Calculated properties

We ran PBEsol on Nb2MoZn (P4/mmm) and found that its C33 is 244.0 GPa, its C44 is 80.98 GPa, its Poisson's ratio (Voigt–Reuss–Hill average) is 0.317, its polycrystalline P-wave velocity is 5.723 km/s, its S-wave velocity of the polycrystalline material is 2.960 km/s and its Debye temperature from elastic constants is 391.3 K. When MnRuRhSb (F-43m) is calculated with r2SCAN, the 5s orbital population per Sb atom (occupied states) is 1.4, the occupied Sb 5s band centre relative to E<sub>F</sub> is -11.41 eV, the 5p orbital population per Sb atom (occupied states) is 3.3 and the occupied Sb 5p band centre relative to E<sub>F</sub> is -5.41 eV. We ran r2SCAN on a (001) slab of Mg<sub>17</sub>Al<sub>11</sub>Si (Cm) (remark: on the second side of (001), next to Mg) and found that its r2SCAN E<sub>act</sub> for surface dissociation of NH<sub>3</sub> (gas-phase initial state) is 0.39 eV, its DFT-r2SCAN reaction barrier for NH<sub>3</sub> dissociation from the adsorbed molecular precursor is 1.30 eV, its energy of the NH<sub>3</sub> dissociation transition state with the r2SCAN functional is 0.388 eV and its r2SCAN dissociative adsorption energy of NH<sub>3</sub> (adjacent fragments) is -1.38 eV. We ran r2SCAN on Ti2NbZn (P4/mmm) and found that its Fermi-level DOS projected onto Ti 3d orbitals (per eV per Ti atom) is 0.92, its Fermi-level DOS projected onto Nb 4d orbitals (per eV per Nb atom) is 0.59 and its Fermi-level DOS projected onto Zn 3d orbitals (per eV per Zn atom) is 0.014. When V<sub>4</sub>Mo<sub>2</sub>O<sub>13</sub> (P1) is calculated with r2SCAN+U and HSE06, the static dielectric constant ε<sub>0</sub> is 11.9. When TlSr<sub>2</sub>OsO<sub>6</sub> (P1) is calculated with r2SCAN, the atomic volume is 15.3 Å^3/atom. We ran r2SCAN shifted to the HSE06 gap on RuAsSe (P2<sub>1</sub>) and found that its computed offset of the absorption onset above the band gap is 0.22 eV, its optical absorption edge at 10 μm⁻¹ (direct transitions only) is 1.98 eV, its direct optical absorption coefficient α at λ = 589 nm is 18 per μm and its ideal PCE at 0.5 μm absorber thickness (direct transitions only) is 21.1 %. We ran r2SCAN on VCr5 (Cmmm) and found that its single-crystal elastic constant C11 is 233 GPa, its single-crystal elastic constant C12 is 76.2 GPa, its single-crystal elastic constant C13 is 32.1 GPa, its single-crystal elastic constant C22 is 221 GPa, its single-crystal elastic constant C23 is 35.1 GPa and its single-crystal elastic constant C33 is 308 GPa. When B on Ga's site next to Li on Ga's site in wurtzite GaN (P63mc) is calculated with HSE06 (remark: the host may rearrange around B_Ga–Li_Ga(+2)), the E<sub>b</sub> for B<sub>Ga</sub> (q = +1) + Li<sub>Ga</sub> (q = +1) ⇌ (B<sub>Ga</sub>–Li<sub>Ga</sub>) (q = +2) (positive = bound) is 0.96 eV. When Co<sub>3</sub>Ga (Immm) is calculated with r2SCAN, the average net Bader charge per Co atom is -0.07 e and the average net Bader charge per Ga atom is 0.21 e. When HfTa<sub>2</sub>Ga<sub>4</sub> (I4/mmm) is calculated with r2SCAN, the shear modulus is 87.5 GPa, the elastic modulus is 221 GPa, the Poisson's ratio is 0.26, the density is 11.6 g/cm3, the bulk modulus −V(∂P/∂V) is 155 GPa and the A<sub>U</sub> is 0.51. We ran HSE06 on interstitial K in amorphous HfO2 (remark: this method failed its lab check; a learned potential made the glass; the carrier often lies away from the defect) and found that its standard deviation of the (+1/0) charge transition level above the VBM across sites is 0.18 eV. We ran r2SCAN+rVV10 on a (10-1) slab of CrVO<sub>2</sub>(OH)<sub>2</sub> (P2<sub>1</sub>/c) and found that its E<sub>surf</sub> is 1.41 J/m2. When a (010) slab of Mg<sub>2</sub>ZnTe<sub>3</sub> (Cc) (MgZnTe<sub>2</sub> termination above MgTe) is calculated with r2SCAN+rVV10, the out-of-plane displacement of outer magnesium atoms (positive away from the slab centre) is -0.47 Å, the out-of-plane displacement of outer tellurium atoms (positive away from the slab centre) is 0.19 Å and the out-of-plane displacement of outer zinc atoms (positive away from the slab centre) is -0.57 Å. We ran r2SCAN on RhPd2Bi (P4/mmm) and found that its electronic density of states at the Fermi level N(E<sub>F</sub>) is 0.34 per eV per atom. When ordered AgIn<sub>0.5</sub>Ga<sub>0.5</sub> (R3m) is calculated with r2SCAN, the 4s orbital population per Ga atom (occupied states) is 1.4, the occupied Ga 4s band centre relative to E<sub>F</sub> is -5.94 eV, the 4p orbital population per Ga atom (occupied states) is 2.2 and the occupied Ga 4p band centre relative to E<sub>F</sub> is -3.59 eV.